First-principles data

orthorhombic Ca3Rh8B6 (calcium rhodium boride) (space group Fmmm, #69) by r²SCAN with spin–orbit coupling (remark: The undoped crystal's own electrons and holes change the coefficient by 10 μV/K or more up to 10²¹ per cm³ at 300 K, up to 10²¹ at 600 K and up to 10²¹ at 900 K, and the second set's often at heavier doping and lower temperature too. Those values, of which some even have their sign reversed, hang on the overlap, and on giving electrons and holes the same relaxation time. r2SCAN can close a real gap) => intrinsic Seebeck coefficient at 300 K 0 uV/K, intrinsic Seebeck coefficient at 600 K -1 uV/K, intrinsic Seebeck coefficient at 900 K -1 uV/K
As4GeS8 (space group F-43m) by PET-OMat-S (machine-learned potential) => cell volume per atom 23 Å³/atom
monoclinic Ca2Ir2P (calcium iridium phosphide) (space group C2/c, #15) by r2SCAN => electronic density of states N(EF) with SO coupling 0.30 per eV per atom, E_coh with spin-orbit coupling 4.90 eV/atom
monoclinic BaHf2O5 (barium hafnium oxide) (space group C2/m, #12), Hf-on-Ba antisite, 4i site, fractional coordinates 0.15, 0, 0.5, growth regime where this defect forms most readily by r²SCAN with HSE06 band edges (remark: further charges may be stable) => formation energy at the VBM for charge state +2 -7.15 eV, formation energy at the VBM for charge state +1 -2.89 eV
Ni12CuAl3 (space group P4/mmm) by r²SCAN with spin–orbit coupling => net spin magnetization 0.32 T
cubic InP(110)/cubic Gd3Ga5O12(110) by r²SCAN+rVV10 => W_sep 1.15 J m⁻², shortest nearest-neighbor distance across the interface 2.14 Å, interface dipole barrier 1.29 eV
tetragonal Cd2SeTe (space group P-4m2, #115), -2.25% [001] uniaxial strain, lateral dimensions fixed by Stillinger-Weber (force field) => energy difference ΔE with respect to the unstrained lattice 3.640 meV/atom, uniaxial stress (tension positive) -1.713 GPa
orthorhombic La2MgS4 (lanthanum magnesium sulfide) (space group Pnma, #62) by r²SCAN+rVV10 => high-frequency edge of the phonon DOS 412 1/cm, highest LO phonon frequency at Γ 412 1/cm, average phonon wavenumber 188 1/cm, first-moment Debye temperature 360 K, largest phonon band gap 18 1/cm, zero-point energy (ZPE) 34.9 meV/atom
tetragonal RaCe2CoS5 (radium cerium cobalt sulfide) (space group I4/mcm, #140) by r2SCAN => radium electric field gradient (Vzz) -8.95 ×10²¹ V/m², radium electric field gradient (EFG) asymmetry parameter 0.00, cobalt electric field gradient (Vzz) -4.28 ×10²¹ V/m², cobalt electric field gradient (EFG) asymmetry parameter 0.05, size of the Co NMR quadrupolar coupling CQ 43.5 MHz, highest Co NQR frequency 9.32 MHz
B1 PbS, missing Pb atom by HSE06 => (-/0) defect level above the top of the valence band 0.00 eV, (-/0) defect level below the bottom of the conduction band 0.81 eV, (2-/-) defect level above the top of the valence band 0.00 eV, (2-/-) defect level below the bottom of the conduction band 0.81 eV
VSb (space group P6/mmm) by r2SCAN => cell volume per atom 19 Å³/atom
triclinic MgCd2ZnTe4 (magnesium cadmium zinc telluride) (space group P1, #1), In at the Mg position, sublattice concentration 1/4 by r2SCAN => energy of substitution 2.1 eV
hexagonal KInMo6S6 (potassium indium molybdenum sulfide) (space group P-6, #174) by r2SCAN => computed Eg 0.0 eV
Pd2Sn4Sb (space group R-3m) by r2SCAN => small-sphere absorption in water over the 400–700 nm range 14 μm²/μm³, small-sphere absorption in water over the 700–1350 nm range 3.0 μm²/μm³
tetragonal La2RuRh3P4 (lanthanum ruthenium rhodium phosphide) (space group P-4m2, #115), (100)-oriented surface, terminated by LaRuRhP2 over LaRh2P2 and, on the other side, terminated by LaRh2P2 over LaRuRhP2 by r2SCAN => average surface formation energy 1.19 J m⁻², mean tensile surface stress averaged over in-plane directions 2.1 N/m
Sc3FeSi3 (space group C2/m) by r2SCAN => ρλ along the worst axis 82.5 ×10⁻¹⁶ Ω m²